{"compound": "tetragonal yttrium orthovanadate", "space_group": "I41/amd, tetragonal", "system": "oxygen-site vacancy", "method": "DD-RSH-CAM", "remark": "further charges may be stable", "zero phonon line (electron capture at charge +2) [eV]": 3.88, "mean phonon energy (electron capture at charge +2) [meV]": 65, "emission width at 300 K (electron capture at charge +2) [eV]": 0.86}
{"compound": "Ti13Se10S16", "space_group": "P-3m1", "method": "r2SCAN+rVV10", "energy of formation [eV/atom]": -1.40}
{"compound": "tetragonal Hf-Ti-Mo-Ni compound HfTiMoNi", "space_group": "P4mm, tetragonal", "system": "lattice parameters set to HfTiMoPd values", "method": "r2SCAN", "resistivity from phonons at 300 K (in the basal plane) [μΩ cm]": 27.79, "resistivity from phonons at 300 K (along c) [μΩ cm]": 37.72, "electron-phonon coupling constant λ": 0.561, "electrons' mean free path at 300 K [nm]": 4.090}
{"compound": "orthorhombic Ta-W compound TaW", "space_group": "Cmmm, orthorhombic", "method": "r2SCAN", "plasma energy (a) [eV]": 7.8, "plasma energy (b) [eV]": 7.9, "plasma energy (c) [eV]": 7.7}